With r2SCAN+D4, we obtain for Bi3Sb4 (space group R-3m) a unit cell volume (hexagonal axes, Z = 3) of 653.3 Å³ and a volume per atom of 31.11 Å³.
Calculations on ZrHf3O8 (space group C222) with MACE-MPA-0 (machine-learned potential) yield a unit cell volume (24 atoms) of 346.6 Å³.
Calculations on lithium hafnium chloride (space group R3̄) with rVV10 yield a cell volume V (hexagonal axes) of 602.9 Å³ and a number of formula units Z of 3.
With DFT (PBEsol), we obtain for GeTe2 (space group P42/mnm) a unit cell volume of 178.5 Å³ and a number of formula units Z of 2.
Calculations on Co₂WSi₂ (space group Fmmm) with AM05 yield a unit cell volume (20 atoms) of 242.3 Å³.
With vdW-DF3-opt1, we obtain for ScPtCuGa (space group F4̄3m) a conventional cell volume (Z = 4) of 243.0 Å³.
Calculations on YAgTeSe (space group Cmm2) with optB88-vdW yield a unit cell volume of 435.9 Å³ and a number of formula units Z of 4.
Calculations on AuLi₂Zn (space group F4̄3m) with LAK yield a unit cell volume (Z = 4) of 243.2 Å³.
Calculations on Sc₂SnTe₄ (space group C2/m) with r2SCAN+rVV10 yield a unit cell volume of 446.6 Å³ and a number of formula units Z of 2.
Calculations on Au₅Zn₄Ge (space group P4/mmm) with DFT (PBEsol) yield a volume of the unit cell (10 atoms) of 158.1 Å³ and a volume per atom of 15.81 Å³.
With SevenNet-0 (machine-learned potential), we obtain for Sr₂ScRuO₆ (space group Fm3̄m) (remark: not the ground state) a cell volume V of 525.1 Å³ and a number of formula units Z of 4.
With r2SCAN meta-GGA, we obtain for Hf₄CuGe₄ (space group Pnma) a conventional cell volume (Z = 4) of 634.0 Å³ and a volume per atom of 17.61 Å³.
Calculations on MoTcSb (space group F-43m) with r2SCAN meta-GGA yield a unit cell volume (12 atoms) of 229.2 Å³ and a volume per atom of 19.10 Å³.
With r2SCAN meta-GGA, we obtain for SrPt(SO₄)₂ (space group C2/m) a unit cell volume (24 atoms) of 347.3 Å³ and a volume per atom of 14.47 Å³.
With r2SCAN meta-GGA, we obtain for Zr₅CrSb₂ (space group I4/mcm) a unit cell volume (Z = 4) of 694.1 Å³ and a volume per atom of 21.69 Å³.
Calculations on CdZnO₂ (space group R3m) with DFT (PBEsol) yield a volume of the unit cell (hexagonal axes, 12 atoms) of 165.3 Å³ and a volume per atom of 13.77 Å³.